Computed values

r2SCAN+SOC gives holes in the valence band of YPt₂B (space group P6₂22) (remark: The undoped crystal's own electrons and holes change the coefficient by 10 μV/K or more up to 10²¹ per cm³ at 300 K, up to 10²¹ at 600 K and up to 10²¹ at 900 K, and the second set's often at heavier doping and lower temperature too. Those values, of which some even have their sign reversed, hang on the overlap, and on giving electrons and holes the same relaxation time. r2SCAN can close a real gap. HSE06 gives these bands no gap) a thermopower S with 1e+18 carriers/cm³ at 900 K of -30 μV/K, a thermopower S with 1e+19 carriers/cm³ at 900 K of -30 μV/K, a thermopower S with 1e+20 carriers/cm³ at 900 K of -26 μV/K and a thermopower S with 1e+21 carriers/cm³ at 900 K of 7 μV/K. r2SCAN+rVV10 gives Rb₃MgGe₂Br₉ (space group P3̄m1) a bromine 4p band centre (filled states only, valence band top at zero) of -2.27 eV. r2SCAN+rVV10 predicts that K₃Ce₃MgS₈ (space group R3̄m) has a saturation magnetization of 0.028 T and a spin polarisation P(E_F) of 100 %. r2SCAN gives MgPdPtSn (space group F-43m) a N(E_F) including spin-orbit coupling of 0.34 per eV per atom. r2SCAN gives Li substituting for Zn paired with N substituting for O in IGZO (InGaZnO₄) (space group P2/m) (compositionally ordered alloy) an association energy ((Li_{Zn}–N_{O})⁻¹ from Li_{Zn}⁻¹ + N_{O}⁰, energy released on pairing) of 0.01 eV and an association energy ((Li_{Zn}–N_{O})⁻² from Li_{Zn}⁻¹ + N_{O}⁻¹, energy released on pairing) of -0.70 eV. r2SCAN+U gives LiFeSe₄O₁₀ (space group Pnc2) (at T = 300 K) a κ_L ∥ a (within one 100 nm grain) of 1.3 W/(m K), an intragranular κ_lat along the b axis (grain size 100 nm) of 1.9 W/(m K) and an intragranular κ_lat along the c axis (grain size 100 nm) of 1.2 W/(m K). r2SCAN+SOC predicts that negative charge carriers (e⁻) in PtHg₄ (space group Im3̄m) (remark: The undoped crystal's own electrons and holes change the coefficient by 10 μV/K or more up to 10²¹ per cm³ at 300 K, up to 10²¹ at 600 K and up to 10²¹ at 900 K, and the second set's often at heavier doping and lower temperature too. Those values, of which some even have their sign reversed, hang on the overlap, and on giving electrons and holes the same relaxation time. HSE06 gives these bands no gap) has a thermopower S with 1e+18 carriers/cm³ at 900 K of 39 μV/K, a thermopower S with 1e+19 carriers/cm³ at 900 K of 39 μV/K, a thermopower S with 1e+20 carriers/cm³ at 900 K of 39 μV/K and a thermopower S with 1e+21 carriers/cm³ at 900 K of 16 μV/K. PBEsol+SOC predicts that Bi3Se4 (space group R-3m) has a superconducting gap Δ of 0.37 meV, a spread in the pairing gap Δ of 19 %, a London penetration depth λ_L of 85 nm, a ξ of 170 nm, an electronic specific heat coefficient γ including electron-phonon enhancement of 11 mJ/(K² mol of formula units) and a N(E_F) for both spins of 0.38 per eV per atom. r2SCAN+rVV10 predicts that Ti₅Si₄(001)/Rb₂HgO₂(001) has a shortest interfacial contact distance of 1.75 Å and an interface dipole barrier of 2.71 eV. HSE06 predicts that Cu2ZnSnS4 (space group Fmm2) has a theoretical VBM–CBM gap of 1.20 eV. PBEsol gives Tl3O4 (space group Fd-3m) a bulk elastic modulus of 106 GPa. r2SCAN predicts that NaCoMn₂S₄(230) (space group Pmn2₁) (remark: perhaps lowered by a distortion) has a γ_surf of 0.49 J m⁻². r2SCAN predicts that NbWCr₄ (space group F4̄3m) has a shear modulus of 74.3 GPa, a Young's modulus of elasticity of 204 GPa, a lateral contraction ratio ν of 0.37, a theoretical density of 10.1 g/cm3, a bulk modulus under hydrostatic loading of 266 GPa and an elastic anisotropy (universal index) of 0.49. r2SCAN+rVV10 predicts that Ti₅Pd (space group Cmmm) has a net magnetic moment μ of 0.00 μB/atom. r2SCAN predicts that Au8AlGe2 (space group Immm) has a N(E_F) including spin-orbit coupling of 0.28 per eV per atom. r2SCAN gives SrIn₃Al (space group I4mm) a V/N of 27.2 A^3/atom.